First-principles data

Q: What does r2SCAN give for Ga3NiRuCo [No. 139] (remark: doubtful: it includes the strain energy of another functional's geometry)?
A: The mixing enthalpy with respect to P4/mmm Co2NiGa3 and P4/mmm Ru2NiGa3 is -8.265 meV per atom.